Calculated properties

According to DFT-PBEsol, Au2SrBa3O4Br2 [Cm] has a cell volume V of 606.0 Å³ and a number of formula units Z of 2.

According to DFT (r2SCAN), Al4Pd2Mn [C2/m] has a cell volume V (Z = 2) of 215.0 Å³.

According to DFT (r2SCAN), CdBa [Pm-3m] has a cell volume V (Z = 1) of 75.71 Å³.

At the DFT (r2SCAN) level, BeMn2As2 [P4_2/nmc] shows a cell volume V (Z = 2) of 179.0 Å³.